When WTiSSe<sub>3</sub> (P3m1) is calculated with PBE+D3(BJ), the unit cell volume is 118.4 Å³ and the number of formula units Z is 1.
We ran r²SCAN on Ca<sub>4</sub>CoSn<sub>8</sub> (Pmm2) and found that its cell volume V is 339.3 Å³ and its number of formula units Z is 1.
When Nb<sub>7</sub>S<sub>12</sub>F (Cm) is calculated with r²SCAN+rVV10, the unit cell volume is 3290 Å³ and the number of formula units Z is 8.
We ran HSE on CdGa4P4S (Cm) and found that its volume of the conventional unit cell (Z = 2) is 423.9 Å³ and its volume per atom is 21.20 Å³.
We ran HSE on RbK2Br3 (P1) and found that its unit-cell volume is 467.9 Å³ and its number of atoms in the cell is 12.
We ran r²SCAN on Rb<sub>2</sub>Mg<sub>3</sub>H<sub>8</sub> (C2/m) and found that its volume of the conventional unit cell is 403.5 Å³ and its number of atoms in the cell is 26.
We ran r²SCAN+rVV10 on V<sub>3</sub>Si<sub>5</sub>As (C2) and found that its unit cell volume (Z = 2) is 229.3 Å³.
When AlB<sub>4</sub>NP<sub>4</sub> (R3m) is calculated with MACE-MPA-0 (machine-learned potential), the unit-cell volume (hexagonal axes, Z = 3) is 348.5 Å³.
We ran r²SCAN on ScHf<sub>2</sub>N<sub>3</sub> (P-3m1) and found that its unit cell volume (Z = 1) is 68.94 Å³ and its volume per atom is 11.49 Å³.
When LaYCdZn (P4mm) is calculated with r²SCAN, the cell volume V (Z = 1) is 104.8 Å³.
We ran GGA-PBE on Pb<sub>2</sub>ZrTiO<sub>6</sub> (P4mm) and found that its unit cell volume (10 atoms) is 142.6 Å³.
When BaClBr (P4/nmm) is calculated with r²SCAN, the volume of the conventional unit cell is 213.9 Å³ and the number of atoms in the cell is 6.
When YPoCl (Cmcm) is calculated with r²SCAN+rVV10, the unit cell volume is 391.7 Å³, the number of atoms in the cell is 12 and the volume per atom is 32.64 Å³.
We ran HSEsol on Mg<sub>5</sub>Se<sub>4</sub>S (Immm) and found that its unit-cell volume is 389.4 Å³ and its number of atoms in the cell is 20.
We ran GGA-PBEsol on 10H-SiC (P3m1) and found that its cell volume V (Z = 10) is 207.0 Å³ and its volume per atom is 10.35 Å³.
We ran GGA-PBEsol on body-centered cubic Nb and found that its unit-cell volume is 34.86 Å³ and its number of atoms in the cell is 2.
We ran SevenNet-l3i5 (machine-learned potential) on LiLa<sub>2</sub>RuO<sub>6</sub> (C2/m) (remark: not the ground state) and found that its volume of the unit cell is 251.6 Å³ and its number of formula units Z is 2.
When SrPb<sub>2</sub>SiCl<sub>2</sub> (C2/m) is calculated with GGA-PBEsol (remark: doubtful: it relaxed to a cell whose proportions differ from the given one's by over 8%), the unit cell volume is 364.9 Å³, the number of formula units Z is 2 and the volume per atom is 30.41 Å³.
We ran r²SCAN+rVV10 on Rb<sub>3</sub>VO<sub>3</sub>S (R3c) and found that its cell volume (hexagonal axes) is 1138 Å³ and its number of formula units Z is 6.
When Zr2Pt2GeSn (R3m) is calculated with r²SCAN, the volume of the conventional unit cell (hexagonal axes) is 371.2 Å³ and the number of atoms in the cell is 18.
We ran r²SCAN on Ga<sub>5</sub>P<sub>3</sub>As<sub>2</sub> (Cm) and found that its unit cell volume is 424.0 Å³ and its number of formula units Z is 2.
We ran GGA-PBEsol on TlGaZr2O6 (Amm2) and found that its cell volume is 285.1 Å³ and its number of formula units Z is 2.
When BaY2O4 (Pnma) is calculated with r²SCAN, the conventional cell volume is 436.5 Å³, the number of formula units Z is 4 and the volume per atom is 15.59 Å³.
When PuRu (Pm-3m) is calculated with GGA-PBEsol (remark: doubtful), the volume of the unit cell is 36.68 Å³, the number of atoms in the cell is 2 and the volume per atom is 18.34 Å³.